Computed values

Mg2CoWO6 [R3] was studied in r2SCAN+U, where its volumetric mass density equals 6.08 g cm⁻³ and its energy relative to competing phases equals 34 meV atom⁻¹.
Within DFT (PBE), Nb2HTe4 [R3m, No. 160] is found to have a volumetric mass density of 6.66 g cm⁻³, an energy relative to competing phases of -59 meV atom⁻¹, a cohesive energy E_c of 4.16 eV per atom and a density of states at the Fermi energy of 0.51 per eV per atom.
Within r2SCAN meta-GGA, Cs2NaLuF6 [Fm-3m] is found to have a volumetric mass density of 5.32 g cm⁻³, an energy relative to competing phases of -32 meV atom⁻¹ and a cohesive energy E_c of 4.79 eV per atom.
W6Mo2ReGa [P4/nmm] was studied in r2SCAN meta-GGA, where its volumetric mass density equals 16.50 g cm⁻³, its energy relative to competing phases equals 55 meV atom⁻¹, its cohesive energy E_c equals 6.95 eV per atom and its density of states at the Fermi energy equals 0.47 per eV per atom.
Within r2SCAN meta-GGA, NaMnH3 [R-3m] is found to have a volumetric mass density of 2.43 g cm⁻³, an energy relative to competing phases of 36 meV atom⁻¹, a cohesive energy E_c of 2.41 eV per atom and a density of states at the Fermi energy of 0.04 per eV per atom.
Within r2SCAN meta-GGA, Ru2BaGe2 [I4/mmm, No. 139] (no spin) is found to have a volumetric mass density of 7.56 g cm⁻³, a cohesive energy E_c of 4.99 eV per atom and a density of states at the Fermi energy of 0.37 per eV per atom.
Within DFT (PBE), EuCaO2 [R-3m, No. 166] is found to have a volumetric mass density of 6.11 g cm⁻³, an energy relative to competing phases of 35 meV atom⁻¹, a cohesive energy E_c of 5.36 eV per atom and a density of states at the Fermi energy of 0.41 per eV per atom.
Within DFT (PBE), tetragonal Rb2TeI6 is found to have a volumetric mass density of 4.17 g cm⁻³, an energy relative to competing phases of -37 meV atom⁻¹ and a cohesive energy E_c of 2.10 eV per atom.
Within r2SCAN+rVV10, Bi2IrRhHf2 [P-4m2, No. 115] is found to have a volumetric mass density of 13.71 g cm⁻³ and a cohesive energy E_c of 6.03 eV per atom.
BaFe2Ge2 [I4/mmm] was studied in r2SCAN+rVV10, where its volumetric mass density equals 6.22 g cm⁻³, its energy relative to competing phases equals 156 meV atom⁻¹, its cohesive energy E_c equals 4.28 eV per atom and its density of states at the Fermi energy equals 0.69 per eV per atom.
ReNbY2N6 [Pc, No. 7] was studied in r2SCAN meta-GGA, where its volumetric mass density equals 7.33 g cm⁻³, its energy relative to competing phases equals 20 meV atom⁻¹ and its cohesive energy E_c equals 6.23 eV per atom.
Within r2SCAN meta-GGA, Zn2LaKO4 [P-3m1, No. 164] is found to have a volumetric mass density of 5.09 g cm⁻³ and a cohesive energy E_c of 4.49 eV per atom.
Within r2SCAN+rVV10, Nb4C2SCl2 [R3m, No. 160] is found to have a volumetric mass density of 5.97 g cm⁻³, an energy relative to competing phases of 3 meV atom⁻¹, a cohesive energy E_c of 6.48 eV per atom and a density of states at the Fermi energy of 0.43 per eV per atom.
Experimentally, BeB4 (tetragonal) has a density of 2.57 g/cm³ (300 K, pycnometric). BeB4 [Pnma] was studied in DFT (PBE), where its volumetric mass density equals 2.09 g cm⁻³, its energy relative to competing phases equals 102 meV atom⁻¹, its cohesive energy E_c equals 5.65 eV per atom and its density of states at the Fermi energy equals 0.04 per eV per atom.
Tl2IBr [P4/mmm] was studied in r2SCAN+rVV10, where its volumetric mass density equals 7.60 g cm⁻³, its energy relative to competing phases equals 10 meV atom⁻¹ and its cohesive energy E_c equals 2.74 eV per atom.
Pb2SrCl6 [P3, No. 143] was studied in r2SCAN+rVV10, where its volumetric mass density equals 5.20 g cm⁻³ and its cohesive energy E_c equals 3.72 eV per atom.
Within r2SCAN meta-GGA, TiRb4O4 [C2/c, No. 15] is found to have a volumetric mass density of 3.85 g cm⁻³ and a cohesive energy E_c of 4.33 eV per atom.
Within r2SCAN+rVV10, La2Ag2Cs2BrCl9 [C2, No. 5] is found to have a volumetric mass density of 4.26 g cm⁻³ and a cohesive energy E_c of 3.99 eV per atom.
Within r2SCAN+U, A-site-ordered spinel Cr4FeLiO8 is found to have a volumetric mass density of 4.65 g cm⁻³ and an energy relative to competing phases of -17 meV atom⁻¹.
Within r2SCAN meta-GGA, BeCaSi [P-6m2, No. 187] is found to have a volumetric mass density of 2.24 g cm⁻³, a cohesive energy E_c of 3.89 eV per atom and a density of states at the Fermi energy of 0.35 per eV per atom.
Experiment gives MgIn2Te4 (β-Cu2HgI4 type, I-42m) a density of 5.39 g/cm³. MgIn2Te4 [I-4] was studied in DFT (PBE), where its volumetric mass density equals 4.91 g cm⁻³ and its cohesive energy E_c equals 2.75 eV per atom.
Fe2BO4 [Fd-3m] was studied in DFT (PBE), where its volumetric mass density equals 5.09 g cm⁻³, its energy relative to competing phases equals 218 meV atom⁻¹, its cohesive energy E_c equals 5.50 eV per atom and its density of states at the Fermi energy equals 0.35 per eV per atom.
Nb16Ac2Ba5O40 [Pm, No. 6] was studied in r2SCAN meta-GGA, where its volumetric mass density equals 6.26 g cm⁻³, its energy relative to competing phases equals 42 meV atom⁻¹, its cohesive energy E_c equals 6.72 eV per atom and its density of states at the Fermi energy equals 0.19 per eV per atom.
Within r2SCAN+rVV10, OsMn2K3H9 [P63/mmc, No. 194] is found to have a volumetric mass density of 4.06 g cm⁻³, an energy relative to competing phases of 129 meV atom⁻¹ and a cohesive energy E_c of 2.77 eV per atom.
AlGaN2 [P3m1, No. 156] was studied in r2SCAN meta-GGA, where its volumetric mass density equals 4.75 g cm⁻³, its energy relative to competing phases equals 8 meV atom⁻¹ and its cohesive energy E_c equals 5.14 eV per atom.
Experimentally, TiCdO3 (R-3) has a density of 5.8 g/cm³ (ilmenite). Within vdW-DF3-opt2, ilmenite-type TiCdO3 is found to have a volumetric mass density of 5.83 g cm⁻³ and an energy relative to competing phases of -25 meV atom⁻¹.
Within r2SCAN meta-GGA, RbCaH3 [Pm-3m] is found to have a volumetric mass density of 2.32 g cm⁻³, an energy relative to competing phases of 9 meV atom⁻¹ and a cohesive energy E_c of 2.46 eV per atom.
Within r2SCAN+rVV10, CrBeO3H [P-3m1, No. 164] is found to have a volumetric mass density of 3.91 g cm⁻³, an energy relative to competing phases of 47 meV atom⁻¹ and a cohesive energy E_c of 5.37 eV per atom.
Ti11Na4O24 [C2/m, No. 12] was studied in r2SCAN meta-GGA, where its volumetric mass density equals 3.54 g cm⁻³, its energy relative to competing phases equals 3 meV atom⁻¹ and its cohesive energy E_c equals 6.32 eV per atom.
Within r2SCAN meta-GGA, BaTiO2F2 [Cc] is found to have a volumetric mass density of 4.93 g cm⁻³, an energy relative to competing phases of 33 meV atom⁻¹ and a cohesive energy E_c of 6.08 eV per atom.
Within DFT (PBEsol), Ta2MgBaO6 [Fm-3m, No. 225] is found to have a volumetric mass density of 7.91 g cm⁻³ and a density of states at the Fermi energy of 0.27 per eV per atom.
Within r2SCAN+U, CrMgP2O7 [P-1, No. 2] is found to have a volumetric mass density of 3.25 g cm⁻³ and an energy relative to competing phases of 110 meV atom⁻¹.